Computed values

| Compound | Symmetry | Case | Method | Conduction band minimum below the vacuum level [eV] |
|---|---|---|---|---|
| Cs<sub>2</sub>AgNbS<sub>4</sub>(010) surface | Fddd | 7.0-Å-thick slab | HSE06 | 2.1 |
| Ca3Mg2Cu2As4 | P-3m1 | (10-12) surface, ending in half a plane of Ca over Cu, from the bulk band edges | HSE06 | 2.0 |
| CH<sub>3</sub>NH<sub>3</sub>AsO<sub>2</sub>·H<sub>2</sub>O(001) surface | P2<sub>1</sub> | terminated by H (out of 3 H), with O beneath, from the bulk band edges | HSE06 | 0.8 |
| LiSrP<sub>3</sub>O<sub>9</sub>(001) surface | P-1 | O-terminated, with O and Sr beneath, from the bulk band edges | HSE06 | 1.4 |